According to DFT (r2SCAN), AgSn4 (Ccce) has a conventional cell volume of 515.0 Å³, a number of formula units Z of 4 and a volume per atom of 25.75 Å³. According to SevenNet-l3i5 (machine-learned potential), Y$_6$ScInN$_8$ (yttrium scandium indium nitride) (P2/m, monoclinic) has a conventional cell volume of 227.4 Å³, a number of formula units Z of 1 and a volume per atom of 14.21 Å³. At the DFT (r2SCAN) level, MgNbFe$_4$ intermetallic (F-43m, cubic) shows a conventional cell volume (Z = 4) of 324.0 Å³ and a volume per atom of 13.50 Å³. According to DFT (r2SCAN), NiPt$_2$Te$_4$ (nickel platinum telluride) (C2/m, monoclinic) has a conventional cell volume (Z = 2) of 314.9 Å³. According to DFT (r2SCAN), La$_3$WO$_6$Cl$_3$ (P6$_3$/m, hexagonal) has a conventional cell volume of 420.9 Å³ and a number of atoms in the cell of 26. According to DFT-PBEsol, W6PtAl (Pm-3) has a conventional cell volume of 122.9 Å³ and a number of formula units Z of 1. At the PET-OMat-S (machine-learned potential) level, Mg$_3$HgSe$_2$Te$_2$ (Amm2, orthorhombic) shows a conventional cell volume of 500.8 Å³ and a number of formula units Z of 2. According to PET-OMat-S (machine-learned potential), MgPt$_2$In intermetallic (P4/mmm, tetragonal) has a conventional cell volume of 67.85 Å³ and a number of formula units Z of 1. At the r2SCAN+rVV10 level, AcBiAs$_2$ (actinium bismuth arsenide) (Pm, monoclinic) shows a conventional cell volume (4 atoms) of 126.1 Å³ and a volume per atom of 31.53 Å³. According to r2SCAN+U, SrLaCuGaO$_5$ (Cc, monoclinic) has a conventional cell volume (Z = 4) of 491.0 Å³. At the DFT (LDA) level, AgGaSSe (Cc, monoclinic) shows a conventional cell volume (Z = 4) of 356.0 Å³. According to DFT-PBEsol, B2 MnRh has a conventional cell volume of 26.70 Å³ and a number of atoms in the cell of 2. At the SevenNet-l3i5 (machine-learned potential) level, Fe4Co3 (R3) shows a conventional cell volume (hexagonal axes) of 243.4 Å³ and a number of formula units Z of 3. According to DFT (r2SCAN), Nb$_2$MnCo$_3$ intermetallic (R-3m, rhombohedral) has a conventional cell volume (hexagonal axes) of 237.6 Å³ and a number of formula units Z of 3. At the revTPSS level, Hf$_6$Bi$_2$P (hafnium bismuth phosphide) (P-62m, hexagonal) shows a conventional cell volume of 187.4 Å³ and a number of atoms in the cell of 9. At the DFT (r2SCAN) level, Mg$_2$Ge$_3$O$_8$ (P6$_3$mc, hexagonal) shows a conventional cell volume of 267.0 Å³ and a number of atoms in the cell of 26. At the DFT-PBEsol level, NaCl-type SrO shows a conventional cell volume of 134.4 Å³, a number of formula units Z of 4 and a volume per atom of 16.80 Å³. At the PET-OMat-S (machine-learned potential) level, Y$_2$PdCdAl$_4$ intermetallic (Amm2, orthorhombic) shows a conventional cell volume of 319.9 Å³, a number of formula units Z of 2 and a volume per atom of 19.99 Å³. According to rVV10, Er (P63/mmc) has a conventional cell volume of 61.62 Å³, a number of atoms in the cell of 2 and a volume per atom of 30.81 Å³. At the PET-OMAD-S (machine-learned potential) level, hexagonal Ir3Ru3MoTa (P-6m2) shows a conventional cell volume (8 atoms) of 113.6 Å³. At the DFT-PBE level, FeNiGe (iron nickel germanide) (Pnma, orthorhombic) shows a conventional cell volume of 147.6 Å³ and a number of atoms in the cell of 12. According to PET-OMAD-S (machine-learned potential), Al$_5$SeS$_4$ (Immm, orthorhombic) has a conventional cell volume (20 atoms) of 343.0 Å³ and a volume per atom of 17.15 Å³. According to DFT-PBE, PtCuAl$_3$ intermetallic (P3m1, trigonal) has a conventional cell volume (5 atoms) of 78.94 Å³. At the r2SCAN+rVV10 level, Ca$_3$SnI$_2$ (calcium tin iodide) (Immm, orthorhombic) shows a conventional cell volume of 415.6 Å³, a number of atoms in the cell of 12 and a volume per atom of 34.63 Å³.